Computed values

[r2SCAN with HSE06 band edges] alpha-Ga₄GeO₈, Mg dopant on a Ga site, site 4i at 0.24 0 0.64 (remark: further charges may be stable): zero-phonon line (ZPL) for electron capture at q = 0 = 2.84 eV, Franck–Condon shift for electron capture at charge 0 = 1.17 eV, ⟨ħω⟩ (e⁻ capture, initial q = 0) = 60 meV, lower bound on the electron–phonon coupling strength (Huang–Rhys S) for electron capture at defect charge 0 = 19.6, classical energy barrier to non-radiative electron capture by the defect in charge state 0 = 0.60 eV, PL peak position for radiative electron capture by the 0 charge state = 1.67 eV
[r2SCAN with HSE06 band edges] Ga₃Al₂P₃S₃ (Pmm2), Si dopant on a Ga site, site 1a at 0 0 0 (remark: further charges may be stable): zero-phonon line (ZPL) for hole capture at q = -1 = 2.46 eV, Franck-Condon shift dFC for capture of a hole by a center of charge -1 = 1.18 eV, mean phonon energy of the q → q + 1 hole-capture transition with q = -1 = 21 meV, lower bound on the HR factor for hole capture at charge -1 = 56.4, classical barrier for nonradiative hole capture in charge state -1 = 0.35 eV, peak photon energy emitted if hole capture by the -1 charge state is radiative = 1.28 eV
[r2SCAN with HSE06 band edges] BaSr₂MgSi₂O₈ (P3̄m1), Eu dopant on a Sr site (remark: Its formation energy is below zero at every Fermi level, so either the crystal takes up this defect in bulk, or a competing phase that would limit it isn't listed): zero-phonon line (ZPL) for electron capture at q = +1 = 3.99 eV, ⟨ħω⟩ (e⁻ capture, initial q = +1) = 67 meV, PL peak position for radiative electron capture by the +1 charge state = 3.03 eV
[DD-RSH-CAM] bixbyite Sc₂O₃, Fe at an interstitial site (remark: further charges may be stable): zero-phonon line (ZPL) for electron capture at q = +3 = 4.70 eV, ⟨ħω⟩ (e⁻ capture, initial q = +3) = 76 meV